DFT results

barium zirconium titanium oxide (Ba4Zr3TiO12) [I4mm] was studied in r²SCAN, where its temperature coefficient of the conduction band edge at room temperature (fixed lattice) equals 0.07 meV/K, its zero-point renormalization of the conduction band minimum at fixed lattice parameters equals -165 meV and its electron–phonon renormalisation of the conduction band minimum at room temperature with fixed lattice parameters equals -125 meV.
Within r²SCAN, intermetallic VNi4Pt4 [I4/mmm] is found to have a formation energy of -0.3 eV per atom.
Within PBEsol, V3AlC2 [P63/mmc] (remark: without LO-TO splitting) is found to have a highest optical phonon frequency at Γ of 705 cm-1.
Within HSE06 + spin-orbit coupling, negative charge carriers (e⁻) in barium carbonate [R3m] is found to have a thermoelectric power (TEP) at 900 K with doping of 1e+18 per cubic centimetre of -692 uV/K, a thermoelectric power (TEP) at 900 K with doping of 1e+19 per cubic centimetre of -494 uV/K, a thermoelectric power (TEP) at 900 K with doping of 1e+20 per cubic centimetre of -300 uV/K and a thermoelectric power (TEP) at 900 K with doping of 1e+21 per cubic centimetre of -134 uV/K.
Within r2SCAN + spin-orbit coupling, negative charge carriers (e⁻) in O24P6SbTa3 [R3] (remark: The electrons are so heavy that they may hop rather than move in bands, which the calculation assumes) is found to have a thermoelectric power (TEP) at room temperature with doping of 1e+18 per cubic centimetre of -717 uV/K, a thermoelectric power (TEP) at room temperature with doping of 1e+19 per cubic centimetre of -518 uV/K, a thermoelectric power (TEP) at room temperature with doping of 1e+20 per cubic centimetre of -320 uV/K and a thermoelectric power (TEP) at room temperature with doping of 1e+21 per cubic centimetre of -122 uV/K.
Within r2SCAN+U+rVV10 shifted to the HSE06 gap, Cl2Fe2O3Te [P21/m] is found to have a direct-transition absorption onset at α = 1 × 10⁴ cm⁻¹ of 3.67 eV, a theoretical onset–gap separation (E_onset − E_gap) of 0.42 eV, a direct-transition absorption onset at α = 10 × 10⁴ cm⁻¹ of 4.52 eV, an α_direct at λ = 589 nm of 0.00 per μm and an ideal PCE at 0.5 μm absorber thickness (direct transitions only) of 0.9 %.
Within r2SCAN+rVV10, C2H4Li2N2O6S [P21/c] is found to have a carbon 2p occupation number per atom of 2.0, a centroid of the occupied C 2p PDOS (E_VBM = 0) of -6.14 eV, an oxygen 2p occupation number per atom of 4.9, a centroid of the occupied O 2p PDOS (E_VBM = 0) of -3.38 eV, a nitrogen 2p occupation number per atom of 4.0 and a centroid of the occupied N 2p PDOS (E_VBM = 0) of -3.37 eV.
A (111) slab of titanium trialuminide (around 11 angstroms thick, outermost aluminum swapped out for cobalt) was studied in r²SCAN, where its DOS within ~0.2 eV of E_F equals 0.737 states/eV per atom.